Calculated properties

We ran r2SCAN meta-GGA on the (130) face of TmAuAl2 (space group Cmcm) and found that its workfunction is 3.95 eV.

When the (001) face of Sc3Se2S2 (space group C2/m) is calculated with r2SCAN+rVV10, the workfunction is 4.32 eV.

As measured, Pd2Si (P-62m) has a work function of 5.1 eV (approximate mid-value of reported values). When the (20-21) face of Pd2Si (palladium silicide) (space group P-62m) is calculated with r2SCAN meta-GGA, the workfunction is 4.76 eV.

We ran r2SCAN+rVV10 on the (10-11) surface of Sc2SbTe (space group P63/mmc) (ending in Te over Sc and Sb) and found that its workfunction is 3.95 eV.

When the (101) face of GeAsTe2 (space group Pmmm) (terminated by 2 Te, with GeAs beneath) is calculated with r2SCAN+rVV10, the workfunction is 4.67 eV.

We ran SG4 on the (11-20) face of Ba2In6Sn (space group P-3m1) (13.5 Å slab) and found that its workfunction is 3.55 eV.

When the (0001) face of LaScPt2Si2 (space group P-3m1) (terminated by half a plane of La, with PtSi beneath) is calculated with r2SCAN meta-GGA, the workfunction is 1.67 eV.

We ran rVV10 on a free-standing 2D crystal of Ta2Se (space group P4/nmm) (2-layer-thick film) and found that its workfunction is 3.82 eV.

We ran BEEF-vdW on the (100) surface of BaPdSn3 (space group I4mm) (4.9 Å film) and found that its workfunction is 3.93 eV.

When the (100) face of YIr2GaSi (space group P4/nmm) (10.2 Å slab) is calculated with OFR2, the workfunction is 4.14 eV.

When the (111) surface of ThIr3B (space group Pm-3m) is calculated with r2SCAN meta-GGA, the workfunction is 3.99 eV.

When the (110) face of Sc3P (space group Pnma) is calculated with r2SCAN meta-GGA, the workfunction is 3.48 eV.

When the (30-31) face of Ni3ZnGa2 (space group P6/mmm) (spin-unpolarized) is calculated with r2SCAN meta-GGA, the workfunction is 4.49 eV.

We ran r2SCAN meta-GGA on the (001) face of CaCuAuSi2 (space group I-4m2) (terminated by half a plane of Ca, with Si beneath) and found that its workfunction is 2.70 eV.

When the (100) face of Ir2Si (space group Pnma) (Si-terminated, with Ir beneath) is calculated with r2SCAN meta-GGA, the workfunction is 4.94 eV.

When the (01-15) face of Co3Ru4 (space group R-3m) is calculated with r2SCAN meta-GGA, the workfunction is 4.31 eV.